DFT results

Task: estimate the r²SCAN result for rhombohedral CaMgPd4Sn2 [R-3m].
Answer: permittivity at 633 nm (ε1) -5.9 and permittivity at 633 nm (ε2) 9.1

Q: What does r²SCAN give for tetragonal Y2RuAlC [P4/mmm]?
A: The permittivity at 633 nm (ε1) is 1.9 and the permittivity at 633 nm (ε2) is 20.

Task: estimate the r²SCAN result for orthorhombic TaRuAs [Pnma].
Answer: permittivity at 633 nm (ε1) 8.8 and permittivity at 633 nm (ε2) 28

Task: estimate the r²SCAN result for tetragonal ScFeSi [I4/mmm].
Answer: permittivity at 633 nm (ε1) -0.80 and permittivity at 633 nm (ε2) 16

Task: estimate the r²SCAN result for tetragonal YMg4Ag2 [P42/mnm].
Answer: permittivity at 633 nm (ε1) -17 and permittivity at 633 nm (ε2) 16

Q: What does r²SCAN give for SrMg2In9 [P4/mmm]?
A: The permittivity at 633 nm (ε1) is -33 and the permittivity at 633 nm (ε2) is 16.

Task: estimate the r²SCAN result for Y2Pd3GaSn4 [P-4m2].
Answer: permittivity at 633 nm (ε1) 3.3 and permittivity at 633 nm (ε2) 23

Q: What does r²SCAN give for tetragonal Pd6BiSb [P4/mmm]?
A: The permittivity at 633 nm (ε1) is -8.1 and the permittivity at 633 nm (ε2) is 35.

Q: What does r²SCAN give for orthorhombic Pd6Cu5Au [Cmmm]?
A: The permittivity at 633 nm (ε1) is -8.6 and the permittivity at 633 nm (ε2) is 19.

Q: What does r²SCAN give for rhombohedral Sr2In17 [R-3m]?
A: The permittivity at 633 nm (ε1) is -27 and the permittivity at 633 nm (ε2) is 20.

Task: estimate the r²SCAN result for tetragonal SrCu2InS4 [I-42m].
Answer: permittivity at 633 nm (ε1) 6.9 and permittivity at 633 nm (ε2) 2.8

Task: estimate the r²SCAN result for orthorhombic CaNiAl [Pbcm].
Answer: permittivity at 633 nm (ε1) -4.9 and permittivity at 633 nm (ε2) 16